Computed values

DFT (r2SCAN) predicts that Mn2TiO6 (space group P-31m) has a unit cell volume of 84.96 Å³ and a number of formula units Z of 1. r2SCAN+U predicts that V$_2$RuO$_5$ (space group P2/c, no. 13) has a volume of the unit cell of 333.4 Å³ and a number of formula units Z of 4. DFT (PBE) predicts that ScCuF$_6$ (space group P2$_1$/c, no. 14) has a unit cell volume of 237.6 Å³ and a number of formula units Z of 2. DFT (PBEsol) predicts that Au$_2$Na (space group P6/mmm, no. 191) has a unit-cell volume of 55.82 Å³ and a number of atoms in the cell of 3. DFT (PBEsol) predicts that rock salt ScSb (space group Fm$\bar{3}$m, no. 225) has a unit-cell volume (8 atoms) of 195.5 Å³. r2SCAN+U gives La2Gd2Cu2ZrTiO12 (space group P21) a unit cell volume of 500.0 Å³ and a number of atoms in the cell of 40. r2SCANh gives AlPtTa (space group F$\bar{4}$3m, no. 216) a volume of the unit cell of 218.4 Å³, a number of atoms in the cell of 12 and a volume per atom of 18.20 Å³. r2SCAN+U predicts that Mo$_{14}$La$_3$O$_{30}$ (space group P1, no. 1) has a cell volume of 583.3 Å³ and a number of atoms in the cell of 47. MACE-MPA-0 (machine-learned potential) predicts that Mn$_4$HgS$_2$Te$_3$ (space group R3m, no. 160) (remark: not the ground state) has a volume of the conventional unit cell (hexagonal axes, Z = 3) of 882.6 Å³. DFT (PBEsol) predicts that Cd3ZnSe2S2 (space group Pmm2) has a cell volume V of 199.0 Å³, a number of formula units Z of 1 and a volume per atom of 24.88 Å³. DFT (r2SCAN) gives Th$_2$BiN$_2$ (space group I4/mmm, no. 139) a unit-cell volume of 234.2 Å³ and a number of formula units Z of 2. DFT (LDA) gives Y$_2$BaO$_2$ (space group I4/mmm, no. 139) a unit cell volume of 269.4 Å³, a number of formula units Z of 2 and a volume per atom of 26.94 Å³. DFT (r2SCAN) gives Rh$_3$Sr$_2$As (space group R$\bar{3}$m, no. 166) a unit cell volume (hexagonal axes, 18 atoms) of 339.7 Å³ and a volume per atom of 18.87 Å³. DFT (r2SCAN) predicts that BaSrLaMnSiHF4 (space group R3m) has a unit-cell volume (hexagonal axes, 30 atoms) of 556.5 Å³ and a volume per atom of 18.55 Å³. SCAN gives Mo3Zr2N5 (space group R-3m) a volume of the conventional unit cell (hexagonal axes) of 324.0 Å³ and a number of atoms in the cell of 30. PET-OMat-S (machine-learned potential) predicts that Mn$_3$S$_2$Se (space group I$\bar{4}$m2, no. 119) (remark: not the ground state) has a volume of the conventional unit cell of 284.0 Å³, a number of formula units Z of 2 and a volume per atom of 23.67 Å³. r2SCAN+D3(BJ) gives CdI2-type TiTe$_2$ a unit cell volume (Z = 1) of 81.00 Å³ and a volume per atom of 27.00 Å³. hybrid DFT (HSE06) gives In$_3$RhIr$_2$Zr$_3$ (space group P$\bar{6}$2m, no. 189) a cell volume V of 167.1 Å³ and a number of formula units Z of 1. DFT (r2SCAN) gives Zr$_3$ScN (space group P2$_1$/c, no. 14) a unit cell volume (20 atoms) of 390.6 Å³. DFT (r2SCAN) predicts that Y$_2$Ca$_6$O$_9$ (space group P$\bar{3}$1m, no. 162) has a volume of the unit cell of 246.8 Å³ and a number of atoms in the cell of 17. DFT (r2SCAN) predicts that Be$_3$Na$_2$O$_4$ (space group R32, no. 155) has a unit cell volume (hexagonal axes, 27 atoms) of 248.7 Å³ and a volume per atom of 9.210 Å³. r2SCAN+U+rVV10 predicts that Ba$_2$CrO$_5$C (space group P$\bar{4}$2$_1$m, no. 113) has a unit cell volume (Z = 2) of 256.9 Å³. DFT (LDA) predicts that PbBrI (space group R3m, no. 160) has a unit-cell volume (hexagonal axes, 9 atoms) of 322.8 Å³. DFT (r2SCAN) predicts that B1 LaAs has a volume of the conventional unit cell of 238.5 Å³ and a number of atoms in the cell of 8.